First-principles data

AgGaSeTe (Cc), at 3 GPa
functional: HSE
a-axis length: 8.634 Å
b-axis lattice constant: 8.635 Å
unit-cell edge length c: 7.031 Å
density ρ: 6.030 g cm⁻³
mean nearest-neighbour distance: 2.502 Å
shortest Ga–neighbor distance in the first coordination shell: 2.406 Å